First-principles data

Compound & Symmetry & Functional & Spectral extent of optical hyperbolicity [eV] & Mean imaginary dielectric constant ε₂ due to interband transitions at wavelengths of 800 to 2500 nm \\
\hline
CrFeRh2 & I-4m2 & r2SCAN meta-GGA & 0.00 & 52 \\
1T-Ta$_2$CS$_2$ & P$\bar{3}$m1 & r2SCAN+rVV10 & 1.13 & 16 \\
Mn2Fe3Zn & P4/mmm & r2SCAN meta-GGA & 0.00 & 51 \\
NiIn3Sn & C2/m & r2SCAN meta-GGA & 0.00 & 62 \\
NiAuIn$_2$ & P$\bar{3}$m1 & r2SCAN meta-GGA & 0.00 & 28 \\
Pt$_6$Ag$_5$ & C2/m & r2SCAN meta-GGA & 0.00 & 60 \\
LaPdAu2Zn2 & Cmmm & r2SCAN meta-GGA & 0.00 & 36 \\
AgGa6Al12 & R-3 & r2SCAN meta-GGA & 0.00 & 134 \\
Ca$_3$Y$_3$Ni$_4$ & Amm2 & r2SCAN meta-GGA & 0.00 & 39 \\
Mg$_5$Ag$_2$ & Ibam & r2SCAN meta-GGA & 0.00 & 35 \\
Ba6O3NF2 & C2/m & r2SCAN meta-GGA & 0.00 & 0.40 \\
SrNiBi$_3$ & Pmn2$_1$ & r2SCAN+rVV10 & 0.00 & 39 \\
Ba$_2$Au$_3$Si & Pmm2 & r2SCAN meta-GGA & 0.00 & 20 \\
Ca$_2$LaCu$_4$Ga$_2$ & C2/m & r2SCAN meta-GGA & 0.00 & 40 \\
MgNb$_2$Rh$_3$ & P4/mmm & r2SCAN meta-GGA & 0.00 & 36 \\
Sr2RhO4 & I4/mmm & r2SCAN meta-GGA & 0.94 & 0.30 \\